DFT results

According to G0W0 from r2SCAN, KLiBi2S4 [Cmcm] has a theoretical band gap by G0W0 of 1.66 eV. At the G0W0 from r2SCAN level, Mg4TiN4 [Cmcm, no. 63] shows a theoretical band gap by G0W0 of 3.47 eV. According to G0W0 from r2SCAN, thortveitite (Sc2Si2O7) [C2/m] has a theoretical band gap by G0W0 of 7.83 eV. At the G0W0 from r2SCAN level, barium indium tantalate [Fm-3m, no. 225] shows a theoretical band gap by G0W0 of 6.38 eV.